crystal	symmetry	theory	remark	result
Cu2MnS3	Fdd2	DFT (r2SCAN)	metallic, and in good metals electrons carry most of the heat	bulk-to-shear modulus ratio 4.10; longitudinal speed of sound 4.91 km s⁻¹; speed of sound (transverse waves) 2.11 km s⁻¹; average sound velocity 2.38 km s⁻¹; Debye temperature 269 K; minimum lattice thermal conductivity 0.73 W m-1 K-1
CaMgW2O8	I-4	MS2	-	calculated energy gap 3.6 eV